Computed values

Al$_{3}$BP$_{3}$Sb (space group Pmm2, orthorhombic) | DFT-PBEsol | cell volume (Z = 2) 317.3 Å³
InHgScC$_{2}$ (space group P$\bar{4}$m2, tetragonal) | TPSS | conventional cell volume 90.13 Å³ | number of atoms in the cell 5
strontium oxide (space group P6$_{3}$/mmc, hexagonal) | DFT (LDA) | unit cell volume (Z = 2) 64.27 Å³
SnGe (space group Pm, monoclinic) | GFN1-xTB (tight binding) | conventional cell volume 339.2 Å³ | number of atoms in the cell 12
Ag$_{3}$K$_{3}$Sb$_{2}$ (space group R$\bar{3}$m, rhombohedral) | DFT-PBEsol | volume of the unit cell (hexagonal axes, Z = 3) 718.4 Å³
Rb2HI (space group R-3m) | r²SCAN+rVV10 | volume of the unit cell (hexagonal axes, Z = 3) 447.6 Å³ | volume per atom 37.30 Å³
Sc7InN8 (space group Cmmm) | PET-MAD-S 1.6 (machine-learned potential) | unit cell volume 366.0 Å³ | number of formula units Z 2 | volume per atom 11.44 Å³
Fe2Ni (space group Fm-3m) | revPBE | unit cell volume (12 atoms) 172.4 Å³